Formula	Symmetry	System	lab value	Theory	Remark	Result
IrMg3O6	R-3, No. 148	-	-	MACE-MPA-0 (machine-learned potential)	-	volume 11.2 Å³/atom
cubic perovskite barium tin oxide	-	-	-	revPBE+D3	-	elastic modulus C33 262 GPa; elastic modulus C44 91.9 GPa; elastic modulus C66 91.9 GPa
orthorhombic La3TaO7(100)/tetragonal BaSrTi2O6(110) [perovskite (100)]	-	-	-	r2SCAN+rVV10 with HSE06 band edges	-	valence band discontinuity ΔEv (positive if higher in La3TaO7) 0.0229 eV; conduction band discontinuity ΔEc (positive if higher in La3TaO7) 1.65 eV
ordered Cs1.5K0.5Se	P-4m2, No. 115	-	-	r2SCAN+rVV10	-	ΔHf -1.27 eV/atom
As3Mg2PSn2	C2, No. 5	-	-	r2SCAN+rVV10	-	convex hull distance ΔE_hull 2 meV atom⁻¹; cohesive energy Ec 3.31 eV/atom; crystallographic density Dx 4.21 g/cm³; formation energy per atom including spin-orbit coupling -0.400 eV/atom
Br5IPtTl2	I4mm, No. 107	-	-	SCAN+rVV10	-	ΔHf -0.83 eV/atom
C37Si35	P-4m2, No. 115	-	-	HSE06	-	crystallographic density Dx 3.24 g/cm³; ΔE vs. competing phases 46 meV atom⁻¹
Rh2MnIn	P4/mmm	-	-	r2SCAN	-	Rh magnetic moment 0.37 μB; Mn magnetic moment 3.97 μB
tetragonal barium tungstate	-	N(O)	-	r2SCAN with HSE06 band edges	-	charge-state transition level (2+/3+) referenced to the VBM 0.86 eV; charge-state transition level (2+/3+) under the CBM 5.45 eV; charge-state transition level (1-/0) referenced to the VBM 2.69 eV; charge-state transition level (1-/0) under the CBM 3.62 eV
Sc5ZnSn3	P63/mcm	-	-	r2SCAN	-	orbital-resolved DOS at EF for Sc 3d (eV⁻¹ per Sc atom) 1.08; orbital-resolved DOS at EF for Zn 3d (eV⁻¹ per Zn atom) 0.009; orbital-resolved DOS at EF for Sn 5s (eV⁻¹ per Sn atom) 0.010; orbital-resolved DOS at EF for Sn 5p (eV⁻¹ per Sn atom) 0.098
SrEuVO2Br2	I4mm	-	-	r2SCAN+U	-	2p-projected electron count per O site in the occupied bands 5.1; band center ε_2p − E_VBM of occupied O states -4.91 eV; 4p-projected electron count per Br site in the occupied bands 5.5; band center ε_4p − E_VBM of occupied Br states -5.90 eV
Fe3Al	Fm-3m	+1.5% uniaxial strain along [110], other dimensions held	unstrained Fe3Al (Fm-3m): saturation moment per atom = 1.3 μB	LDA	-	magnetic moment 1.30 Bohr magnetons per atom
yttrium scandate (YScO3)	R-3, No. 148	-	-	r2SCAN	-	ΔHf -3.81 eV/atom
CaGa2Sc	Amm2, No. 38	-	-	r2SCAN	-	ΔHf -0.54 eV/atom
FeKNa2O3	Pnma, No. 62	-	-	r2SCAN	-	average iron spin moment with its induced spin polarisation included 4.76 μB
ordered MoSe0.5S1.5	P3m1, No. 156	H(i)	-	r2SCAN+rVV10 with HSE06 band edges	-	charge-state transition level (0/1+) referenced to the VBM 1.10 eV; charge-state transition level (0/1+) under the CBM 0.07 eV
La3Pd12Zr	P4/mmm, No. 123	-	-	r2SCAN	-	elastic stiffness C11 198 GPa; elastic stiffness C12 97.1 GPa; elastic stiffness C13 97.7 GPa; elastic stiffness C33 194 GPa; elastic stiffness C44 56.6 GPa; elastic stiffness C66 60.7 GPa
Au3Ga4La	P4/mmm, No. 123	-	-	r2SCAN	-	Fermi-level density of states g(EF) in the presence of SOC 0.43 per eV per atom
CeTlZn	P63/mmc, No. 194	-	-	r2SCAN	-	orbital-resolved DOS at EF for Ce 5d (eV⁻¹ per Ce atom) 0.51; orbital-resolved DOS at EF for Ce 4f (eV⁻¹ per Ce atom) 0.19; orbital-resolved DOS at EF for Zn 3d (eV⁻¹ per Zn atom) 0.007; orbital-resolved DOS at EF for Tl 6s (eV⁻¹ per Tl atom) 0.004; orbital-resolved DOS at EF for Tl 6p (eV⁻¹ per Tl atom) 0.26
Sc3PtNi2	P4/mmm	-	-	OFR2	-	calculated bandgap 0.00 eV
AuCuMg3Y2	Amm2, No. 38	-	-	rMS-RPBEl	-	ΔHf -0.36 eV/atom
scandium zirconate (Sc4Zr3O12)	P1, No. 1	-	-	r2SCAN	signs depend on the cell's orientation	r41 -0.05 pm/V; r21 -0.04 pm/V; r52 -0.04 pm/V; r31 0.02 pm/V; r51 0.01 pm/V; r42 0.01 pm/V
Nb2P5(001) surface	Pnma, No. 62	outermost layer P, subsurface P, 2 Nb and P	-	r2SCAN	-	mean in-plane tensile surface stress 2.1 N/m
NSSc4Se2	P2/m, No. 10	-	-	r2SCAN	metallic, and in good metals electrons carry most of the heat	ratio of bulk modulus to shear modulus 1.46; longitudinal acoustic velocity 6.73 km/s; transverse wave speed cT 4.03 km/s; mean acoustic wave velocity 4.46 km/s; Debye temperature (ΘD) 513 K; amorphous limit of the lattice thermal conductivity 1.2 W/(m·K)